{"formula": "SnGeSb", "sg": "P-3m1, no. 164", "xc": "vdW-DF2", "average volume per atom [Å3/atom]": 39}
{"formula": "CaIrIn3Ga", "sg": "Pmma, no. 51", "xc": "DFT-r2SCAN", "average volume per atom [Å3/atom]": 22}
{"formula": "CsAcHgS3", "sg": "P21/m", "xc": "r2SCAN+rVV10", "average volume per atom [Å3/atom]": 34}
{"formula": "Cu6Cd3Sb4S12", "sg": "R3", "xc": "DFT-HSE06", "average volume per atom [Å3/atom]": 22}
{"formula": "V2GeSn", "sg": "Pmm2", "xc": "HISS", "average volume per atom [Å3/atom]": 19}
{"formula": "YSb3S6", "sg": "P21/m, no. 11", "xc": "r2SCAN+rVV10", "average volume per atom [Å3/atom]": 24}
{"formula": "O1-nickel(IV) oxide", "sg": "P-3m1, no. 164", "case": "+3% axial strain in the [0001] direction", "xc": "rVV10", "remark": "doubtful: it relaxed to a cell whose proportions differ from the given one's by over 8%", "average volume per atom [Å3/atom]": 10}
{"formula": "InAsTe3", "sg": "R3m, no. 160", "xc": "r2SCAN+rVV10", "average volume per atom [Å3/atom]": 30}